1. SiMoN2H4 (Amm2), sheet, 1 layer: LDA cleavage energy E_cl 0.25 J m-2
2. InGaSSe (R3m, No. 160), nanosheet, 2 layers: PET-OMAD-S+D3(BJ) (machine-learned potential) cleavage energy E_cl 0.50 J m-2